Computed values

Formula	Space group	Functional	Remark	Result
AuMn	Pm-3m	MS2	not the ground state	total spin moment 4.29 μB per formula unit
P15 S2	Pc	r2SCAN+rVV10	-	net magnetic moment 0.00 μB/formula unit
Mn2FeSn	F-43m	r²SCAN	another spin order may be lower	net magnetic moment 9.37 μB per formula unit
TaCoB4	Cmmm	PBE	-	magnetic moment per formula unit 0.00 μB
wurtzite InN	-	HSE06	-	total magnetic moment per formula unit 0.00 μB
Al1 As4 Cd1 Ga1 Sn1	I-4	HSE06	-	total magnetic moment 0.00 μB per formula unit
Cu1 O3 Si1	P2/m	r2SCAN+U+rVV10	-	net magnetic moment per formula unit 0.00 μB
Na7Dy3Cl16	P-1	r2SCAN+rVV10	4f moments left out	magnetic moment 0.00 μB/formula unit
C16H12Cl4CuN2O5	P-1	r2SCAN+rVV10	-	total magnetic moment 1.00 μB per formula unit
Mo2 O7 Zr1	P21/c	r2SCAN+rVV10	the magnetic order is undecided	magnetic moment per formula unit 2.0 μB
Sn2 Ta1	Fddd	r²SCAN	-	magnetic moment 0.00 μB/formula unit
Ca1 La2 Pd2	R-3	r²SCAN	-	net moment per formula unit 0.00 μB
La5 Li1 N10 O1 Si4	P1	r²SCAN	-	net moment 0.00 μB per formula unit
FePt2	I41/amd	r²SCAN	not the ground state	net magnetic moment 0.00 μB per formula unit
CuPt3O6	Cmmm	r²SCAN	-	net moment 0.87 μB/formula unit
Fe1 O4 Sc1 Zn1	P4122	r2SCAN+U	-	total magnetic moment per formula unit 0.00 μB
TiAg2	Cmcm	PBEsol	not the ground state	net magnetic moment per formula unit 0.56 μB
L12 MnNi3	Pm-3m	r²SCAN	-	net moment 5.57 μB/formula unit
Heusler LiIrGa2	-	r²SCAN	-	net magnetic moment 0.00 μB per formula unit
Eu2Zr2Si3Sb5	P-4m2	PBE+U	another spin order may be lower	magnetic moment 14.46 μB per formula unit
epsilon-Fe5Al8	-	r²SCAN	-	net moment per formula unit 0.00 μB
Ca1 Ge3 Se4	Cm	B3LYP	-	magnetic moment per formula unit 0.00 μB
Os1 Ta2 W1	Fm-3m	PBE	-	magnetic moment per formula unit 0.00 μB
In1 Ir2 La2	P4/mbm	r²SCAN	-	magnetic moment 0.00 μB per formula unit
TaNbMoFe	F-43m	r²SCAN	-	total magnetic moment 0.00 μB/formula unit
FeRuRhGe	F-43m	r²SCAN	-	net magnetic moment 4.63 μB/formula unit
HfGeTe3Se	P21/m	r²SCAN	-	magnetic moment per formula unit 0.00 μB
Zr6Si	C2/m	r²SCAN	-	net moment 0.00 μB per formula unit
OII-HfO2	-	r²SCAN	-	net magnetic moment 0.00 μB per formula unit
As12 P2 Sr3	P21/c	r2SCAN+rVV10	-	net moment per formula unit 0.00 μB
MgTi(BO3)2	P-31c	r2SCAN+U	-	total spin moment 0.00 μB/formula unit
sulvanite Cu3NbTe4	P-43m	r2SCANh	-	total magnetic moment 0.00 μB per formula unit